Ba3Ga2 in No. 15 by r²SCAN => atomization energy per atom 2.76 eV per atom, DOS(EF) 0.50 per eV per atom, bare linear specific-heat coefficient γb 5.90 mJ/(mol K²), mass per unit volume 4.96 g cm⁻³
La5Y6Sc in No. 12 by r²SCAN => atomization energy per atom 3.98 eV per atom, DOS(EF) 1.00 per eV per atom, bare linear specific-heat coefficient γb 28.2 mJ/(mol K²), mass per unit volume 5.07 g cm⁻³
Zr2V4Al3N3 in No. 15 by r²SCAN => atomization energy per atom 5.68 eV per atom, DOS(EF) 0.51 per eV per atom, bare linear specific-heat coefficient γb 14.4 mJ/(mol K²), mass per unit volume 5.48 g cm⁻³
Ce2Al2Sn in No. 63 by r²SCAN => atomization energy per atom 4.27 eV per atom, DOS(EF) 0.66 per eV per atom, bare linear specific-heat coefficient γb 7.75 mJ/(mol K²), mass per unit volume 5.54 g cm⁻³, DFT+SOC formation energy -0.595 eV per atom
VAgZn2 in No. 123 by r²SCAN => atomization energy per atom 2.68 eV per atom, DOS(EF) 0.32 per eV per atom, bare linear specific-heat coefficient γb 3.00 mJ/(mol K²), mass per unit volume 8.12 g cm⁻³
LaCo13 in No. 226 by r²SCAN => atomization energy per atom 4.68 eV per atom, DOS(EF) 0.87 per eV per atom, bare linear specific-heat coefficient γb 28.6 mJ/(mol K²), mass per unit volume 8.52 g cm⁻³
La3Sn in No. 221 by r²SCAN => atomization energy per atom 4.32 eV per atom, DOS(EF) 1.25 per eV per atom, bare linear specific-heat coefficient γb 11.76 mJ/(mol K²), mass per unit volume 6.92 g cm⁻³, DFT+SOC formation energy -0.555 eV per atom
NiPd9Cu2 in No. 123 by r²SCAN => atomization energy per atom 4.14 eV per atom, DOS(EF) 1.06 per eV per atom, bare linear specific-heat coefficient γb 30.1 mJ/(mol K²), mass per unit volume 11.22 g cm⁻³
In12GaBi3 in No. 123 by r²SCAN => atomization energy per atom 2.36 eV per atom, DOS(EF) 0.48 per eV per atom, bare linear specific-heat coefficient γb 18.2 mJ/(mol K²), mass per unit volume 7.87 g cm⁻³, DFT+SOC formation energy 0.047 eV per atom
NbV2Al4 in No. 139 by r²SCAN => atomization energy per atom 4.68 eV per atom, DOS(EF) 0.53 per eV per atom, bare linear specific-heat coefficient γb 8.82 mJ/(mol K²), mass per unit volume 4.68 g cm⁻³
Cr3NiRh4 in No. 139 by r²SCAN => atomization energy per atom 4.72 eV per atom, DOS(EF) 1.09 per eV per atom, bare linear specific-heat coefficient γb 20.56 mJ/(mol K²), mass per unit volume 9.88 g cm⁻³
Ca2PaPuN4 in No. 10 by r²SCAN => atomization energy per atom 5.72 eV per atom, DOS(EF) 0.09 per eV per atom, bare linear specific-heat coefficient γb 1.68 mJ/(mol K²), mass per unit volume 8.19 g cm⁻³, DFT+SOC formation energy -1.625 eV per atom
Ce2MgGe2 in No. 127 by r²SCAN => atomization energy per atom 4.27 eV per atom, DOS(EF) 0.62 per eV per atom, bare linear specific-heat coefficient γb 7.30 mJ/(mol K²), mass per unit volume 5.99 g cm⁻³
Bi7Sb5 in No. 8 by r²SCAN+rVV10 => atomization energy per atom 2.66 eV per atom, DOS(EF) 0.016 per eV per atom, bare linear specific-heat coefficient γb 0.5 mJ/(mol K²), mass per unit volume 8.53 g cm⁻³, DFT+SOC formation energy 0.020 eV per atom
CaLa15Y4 in P4/mmm by r²SCAN => atomization energy per atom 3.89 eV per atom, DOS(EF) 0.72 per eV per atom, bare linear specific-heat coefficient γb 34.0 mJ/(mol K²), mass per unit volume 5.38 g cm⁻³
Mn2Ir in No. 62 by r²SCAN => atomization energy per atom 4.93 eV per atom, DOS(EF) 0.45 per eV per atom, bare linear specific-heat coefficient γb 3.18 mJ/(mol K²), mass per unit volume 12.07 g cm⁻³, DFT+SOC formation energy -0.402 eV per atom
K2Au2NpTe4 in C2/m by r²SCAN+rVV10 => atomization energy per atom 3.58 eV per atom, DOS(EF) 0.29 per eV per atom, bare linear specific-heat coefficient γb 6.12 mJ/(mol K²), mass per unit volume 7.26 g cm⁻³
In3Sn2 in No. 71 by r²SCAN => atomization energy per atom 2.65 eV per atom, DOS(EF) 0.47 per eV per atom, bare linear specific-heat coefficient γb 5.55 mJ/(mol K²), mass per unit volume 7.19 g cm⁻³, DFT+SOC formation energy 0.092 eV per atom
CeAmSe3 in No. 63 by r²SCAN+rVV10 => atomization energy per atom 4.98 eV per atom, DOS(EF) 1.04 per eV per atom, bare linear specific-heat coefficient γb 12.25 mJ/(mol K²), mass per unit volume 7.41 g cm⁻³, DFT+SOC formation energy -1.970 eV per atom
V4Mn5Al in P4/mmm by r²SCAN => atomization energy per atom 4.10 eV per atom, DOS(EF) 0.49 per eV per atom, bare linear specific-heat coefficient γb 11.6 mJ/(mol K²), mass per unit volume 6.18 g cm⁻³
MgIn8Ga6 in R-3 by r²SCAN => atomization energy per atom 2.48 eV per atom, DOS(EF) 0.41 per eV per atom, bare linear specific-heat coefficient γb 14.5 mJ/(mol K²), mass per unit volume 6.25 g cm⁻³
Bi10Te3 in No. 166 by r²SCAN+rVV10 => atomization energy per atom 2.64 eV per atom, DOS(EF) 0.06 per eV per atom, bare linear specific-heat coefficient γb 1.7 mJ/(mol K²), mass per unit volume 8.94 g cm⁻³, DFT+SOC formation energy -0.082 eV per atom
Ti5NbMn6 in Immm by r²SCAN => atomization energy per atom 4.20 eV per atom, DOS(EF) 0.77 per eV per atom, bare linear specific-heat coefficient γb 21.8 mJ/(mol K²), mass per unit volume 6.67 g cm⁻³
Sc2HfZr4 in No. 160 by r²SCAN => atomization energy per atom 5.28 eV per atom, DOS(EF) 0.97 per eV per atom, bare linear specific-heat coefficient γb 16.10 mJ/(mol K²), mass per unit volume 6.36 g cm⁻³, DFT+SOC formation energy 0.025 eV per atom